LaRhSn5 [P4/mmm], neutral Rh-on-La antisite, 28-atom cell
functional: PBEsol
DOS near EF (about ±0.4 eV): 0.465 states/eV per atom

Pd4Sr2As3Sb [P-4m2, #115], neutral Sb_Pd defect (site 1 of 3), 30-atom cell
functional: PBEsol
DOS near EF (about ±0.4 eV): 0.427 states/eV per atom

NiAs-type SnIr, Co_Sn defect, 16.7% Co
functional: optB88-vdW
DOS near EF (about ±0.4 eV): 0.723 states/eV per atom
spin polarization near EF: -27.47 %
total spin magnetic moment of the cell: 2.674 μB
largest local magnetic moment (spin contribution): 1.986 μB

Rh3IrMg4 [R-3m, #166], neutral Ir_Mg defect (next to 3 Ir and 5 Rh), 32-atom cell
functional: r2SCAN
DOS near EF (about ±0.4 eV): 0.633 states/eV per atom

PtSnGe [F-43m, #216], neutral v_Ge defect, 24-atom cell
functional: rSCAN
DOS near EF (about ±0.4 eV): 0.332 states/eV per atom

HfFeRhIn [F-43m], Al substituting for In, 1 in 8
functional: r2SCAN
remark: doubtful: the average over energy may be far from the value at the Fermi level itself, and can even change the other way
DOS near EF (about ±0.4 eV): 0.321 states/eV per atom

Hf6TiN7 [R-3], neutral Ti-on-Hf antisite, 28-atom cell
functional: mBEEF
DOS near EF (about ±0.4 eV): 0.351 states/eV per atom

Ag2Au9Pd [P4/mmm, #123], neutral v_Au defect (site 3 of 4), 24-atom cell
functional: r2SCAN
DOS near EF (about ±0.4 eV): 0.280 states/eV per atom

Co6TiSi5 [Cmmm, #65], at 6 GPa
functional: HSE06
DOS near EF (about ±0.4 eV): 0.153 states/eV per atom
spin polarization near EF: 98.60 %
largest local magnetic moment (spin contribution): 1.224 μB

Os2O2BrCl3 [C2]
functional: TM
remark: doubtful
DOS near EF (about ±0.4 eV): 0.258 states/eV per atom

W3NbSe5Te3 [P3m1, #156]
functional: optB88-vdW
DOS near EF (about ±0.4 eV): 0.258 states/eV per atom

CoRhTi4 [P4/mmm, #123]
functional: PBEsol+SOC
DOS near EF (about ±0.4 eV): 0.834 states/eV per atom
maximum magnitude of the site-projected orbital moment: 0.003 μB

AgPt [P4/mmm], 1 + 1 superlattice
functional: MS2
DOS near EF (about ±0.4 eV): 0.830 states/eV per atom
isotropically averaged Drude plasma energy: 6.951 eV
unscreened plasma energy in the basal plane: 7.684 eV
Drude plasma frequency for light polarized along c: 5.183 eV
directionally averaged resistivity–mean free path product: 8.293 10⁻¹⁶ Ω m²
ρ0λ within the basal plane: 6.755 10⁻¹⁶ Ω m²

Al4Ni3Rh [P4/mmm, #123], Pt_Rh defect, 1 in 4
functional: OFR2
DOS near EF (about ±0.4 eV): 0.428 states/eV per atom

Ta6O [C2/m], at 6 GPa
functional: HSE06
DOS near EF (about ±0.4 eV): 0.415 states/eV per atom

D0c AlPt3, Pd_Al defect, 12.5% Pd
functional: r2SCAN
DOS near EF (about ±0.4 eV): 0.721 states/eV per atom

Al3RhRu3Ti [P4mm, #99]
functional: r2SCAN
DOS near EF (about ±0.4 eV): 0.506 states/eV per atom

In3Sc4Mg [Pmma, #51]
functional: PBEsol
DOS near EF (about ±0.4 eV): 0.831 states/eV per atom

ScB4 [P4/mbm, #127]
functional: OFR2
DOS near EF (about ±0.4 eV): 0.135 states/eV per atom

La2PtZn3Ga4 [P-4m2]
functional: optPBE-vdW
DOS near EF (about ±0.4 eV): 0.470 states/eV per atom

Mg2Pt6B [P4/mmm], neutral Mg vacancy, 36-atom cell
functional: r²SCAN+rVV10
DOS near EF (about ±0.4 eV): 0.564 states/eV per atom

ZnV2O4 [I41/amd], Ga substituting for V, 1 in 8
functional: HSE06
DOS near EF (about ±0.4 eV): 0.000 states/eV per atom
total spin magnetic moment of the cell: 2 μB
largest local magnetic moment (spin contribution): 1.624 μB

CoFe3Ca2Si4 [C222, #21]
functional: rVV10
DOS near EF (about ±0.4 eV): 0.788 states/eV per atom
spin polarization near EF: -18.93 %
largest local magnetic moment (spin contribution): 0.684 μB
mixing enthalpy with respect to I4/mmm CaFe2Si2 and I4/mmm CaCo2Si2: -4.715 meV per atom

In2PdPt2Zr3Mg [Cm, #8], neutral In_Zr defect (13-fold site), 27-atom cell
functional: r2SCAN
DOS near EF (about ±0.4 eV): 0.471 states/eV per atom

IrSr4S6 [R-3c, #167]
functional: r2SCAN
remark: doubtful: the average over energy may be far from the value at the Fermi level itself, and can even change the other way
DOS near EF (about ±0.4 eV): 0.556 states/eV per atom

RhPdNb6 [Pm-3, #200]
functional: sX-LDA
DOS near EF (about ±0.4 eV): 0.773 states/eV per atom

Ni5GeSi [P4/mmm, #123], neutral Si_Ge defect, 28-atom cell
functional: r2SCAN
DOS near EF (about ±0.4 eV): 0.447 states/eV per atom

Ga2AuRh4Fe [P4/mmm, #123]
functional: PBEsol
DOS near EF (about ±0.4 eV): 0.787 states/eV per atom
spin polarization near EF: 4.09 %
largest local magnetic moment (spin contribution): 3.121 μB

Zr4P3S [R-3m, #166], neutral P_S defect, 32-atom cell
functional: r2SCAN
DOS near EF (about ±0.4 eV): 0.426 states/eV per atom

CuRh2Zr [Fm-3m, #225], neutral v_Cu defect, 32-atom cell
functional: HSE06
DOS near EF (about ±0.4 eV): 0.447 states/eV per atom

SnMnSr4O8 [P4/mmm, #123]
functional: v2-sregTM
remark: not the ground state
DOS near EF (about ±0.4 eV): 0.307 states/eV per atom
spin polarization near EF: 30.04 %
largest local magnetic moment (spin contribution): 2.650 μB

ordered W0.25Mo0.75Fe2 [P3m1, #156], neutral v_Mo defect (next to 12 Fe, 3 Mo and 1 W), 36-atom cell
functional: r2SCAN
DOS near EF (about ±0.4 eV): 0.775 states/eV per atom
spin polarization near EF: -1.30 %
total spin magnetic moment of the cell: 60.55 μB
largest local magnetic moment (spin contribution): 2.741 μB